DFT results

compound; space group; method; result
V3PdN; Cmcm; r2SCAN; E_form -0.66 eV atom⁻¹
Li4ZnReO6; C2; r2SCAN; "principal component of the electric field gradient at the zinc site 1.45 ×10²¹ V/m²; Zn-site field-gradient asymmetry parameter 0.87; magnitude of e²qQ/h at the Zn site 4.29 MHz; max. NQR freq. (Zn) 1.16 MHz; principal component of the electric field gradient at the rhenium site 5.24 ×10²¹ V/m²; Re-site field-gradient asymmetry parameter 0.04"